Calculated properties

triclinic As1 Au1 S4 (P-1, No. 2), germanium-on-arsenic substitution, 16.7% Ge
functional: DD-RSH-CAM
theoretical widest band gap in the vicinity of the Fermi level: 1.299 eV

monoclinic cobalt(II) chromate (C2/c, No. 15), vanadium-on-chromium substitution, 1 in 6
functional: r2SCAN+rVV10
remark: doubtful: the result may owe much to the strain of another method's geometry
theoretical widest band gap in the vicinity of the Fermi level: 0.338 eV
theoretical electronic gap between occupied and empty levels: 0.000 eV

monoclinic Ba1 Ca1 Ge1 S4 (P21/m, No. 11), chlorine-on-sulfur substitution (site 1 of 3), 1 in 16
functional: TASK
theoretical widest band gap in the vicinity of the Fermi level: 1.341 eV
theoretical electronic gap between occupied and empty levels: 1.341 eV

brownmillerite-type dicalcium aluminate, germanium-on-aluminum substitution (4-fold site), 1 in 8
functional: GW (G0W0@r2SCAN)
remark: doubtful
theoretical widest band gap in the vicinity of the Fermi level: 2.514 eV